Computed values

| formula | symmetry | expt. | method | result |
|---|---|---|---|---|
| ZnHf(BO3)2 | #146 | - | DFT-PBE | mass per unit volume 5.86 g/cm³; cohesive energy 6.36 eV/atom |
| alpha-Na3PO4 | P-421c | cohesive energy = 3550.7 kJ/mol (enthalpy of atomisation at 298 K) | DFT-r2SCAN | mass per unit volume 2.79 g/cm³; decomposition energy ΔEd (compound minus competing phases) -149 meV atom⁻¹; cohesive energy 4.62 eV/atom |
| KZnH3 | #221 | - | DFT-r2SCAN | mass per unit volume 3.22 g/cm³; decomposition energy ΔEd (compound minus competing phases) 107 meV atom⁻¹; cohesive energy 1.99 eV/atom; D(EF) 0.05 per eV per atom |
| CsAu2As | #141 | - | DFT-r2SCAN | mass per unit volume 6.31 g/cm³; cohesive energy 2.99 eV/atom |
| YInTe2 | #166 | - | r²SCAN+rVV10 | mass per unit volume 5.73 g/cm³; decomposition energy ΔEd (compound minus competing phases) 19 meV atom⁻¹; cohesive energy 4.14 eV/atom; D(EF) 0.02 per eV per atom |
| ordered Cd0.5Zn0.5Se | #115 | - | DFT-r2SCAN | mass per unit volume 5.44 g/cm³; decomposition energy ΔEd (compound minus competing phases) 15 meV atom⁻¹; cohesive energy 2.69 eV/atom |
| YbNi2P2 | I4/mmm | - | DFT-r2SCAN | mass per unit volume 8.54 g/cm³; decomposition energy ΔEd (compound minus competing phases) -47 meV atom⁻¹; cohesive energy 4.66 eV/atom; D(EF) 0.54 per eV per atom |
| YPdGa | #62 | - | DFT-r2SCAN | mass per unit volume 7.49 g/cm³; cohesive energy 4.63 eV/atom; D(EF) 0.56 per eV per atom |
| BaAl2Si4 | I4/mmm | - | DFT-r2SCAN | mass per unit volume 3.09 g/cm³; cohesive energy 4.17 eV/atom; D(EF) 0.18 per eV per atom |
| Ti3Mn3H | Fd-3m | - | DFT-r2SCAN | mass per unit volume 5.63 g/cm³; cohesive energy 3.90 eV/atom; D(EF) 0.80 per eV per atom |
| LiMgMnTe3 | #8 | - | DFT-r2SCAN | mass per unit volume 4.10 g/cm³; cohesive energy 2.95 eV/atom; D(EF) 0.401 per eV per atom |
| Li3CuMo2O8 | #166 | - | DFT-r2SCAN | mass per unit volume 4.45 g/cm³; decomposition energy ΔEd (compound minus competing phases) 35 meV atom⁻¹; cohesive energy 5.10 eV/atom |
| LiNi2Zn5 | #123 | - | DFT-r2SCAN | mass per unit volume 7.58 g/cm³; cohesive energy 2.46 eV/atom; D(EF) 0.33 per eV per atom |
| InSeCl (indium selenide chloride) | #164 | InSeCl (CdCl2 type, R-3m): density = 4.52 g/cm³ (experimental density, not X-ray) | r²SCAN+rVV10 | mass per unit volume 4.82 g/cm³; cohesive energy 3.22 eV/atom |
| NpReB4 | #55 | - | DFT-r2SCAN | mass per unit volume 12.36 g/cm³; cohesive energy 6.69 eV/atom; D(EF) 0.30 per eV per atom |
| Ni4PtGaP | #123 | - | DFT-r2SCAN | mass per unit volume 10.43 g/cm³; cohesive energy 4.86 eV/atom; D(EF) 0.158 per eV per atom |
| La2MoO6 | #121 | - | DFT-r2SCAN | mass per unit volume 5.23 g/cm³; cohesive energy 6.49 eV/atom |
| Cs2Se2 | #71 | - | DFT-PBEsol | mass per unit volume 3.80 g/cm³ |
| Lu2Y2Ge3 | #199 | - | DFT-r2SCAN | mass per unit volume 7.47 g/cm³; cohesive energy 5.03 eV/atom |
| RbMn3O6 | #15 | - | r²SCAN+rVV10 | mass per unit volume 4.03 g/cm³; decomposition energy ΔEd (compound minus competing phases) 16 meV atom⁻¹; cohesive energy 4.94 eV/atom |
| Li2Pd2Sn | P-3m1 | - | DFT-r2SCAN | mass per unit volume 6.27 g/cm³; decomposition energy ΔEd (compound minus competing phases) 145 meV atom⁻¹; cohesive energy 3.36 eV/atom; D(EF) 0.35 per eV per atom |
| TaWB2 | #38 | - | DFT-r2SCAN | mass per unit volume 14.91 g/cm³; decomposition energy ΔEd (compound minus competing phases) -7 meV atom⁻¹; cohesive energy 7.72 eV/atom; D(EF) 0.33 per eV per atom |
| Li3ZrZn4 | I-42d | - | DFT-r2SCAN | mass per unit volume 5.17 g/cm³; decomposition energy ΔEd (compound minus competing phases) 59 meV atom⁻¹; cohesive energy 2.23 eV/atom; D(EF) 0.44 per eV per atom |
| ZrNb2B6 | #191 | - | DFT-r2SCAN | mass per unit volume 6.60 g/cm³; decomposition energy ΔEd (compound minus competing phases) 0 meV atom⁻¹; cohesive energy 7.05 eV/atom; D(EF) 0.23 per eV per atom |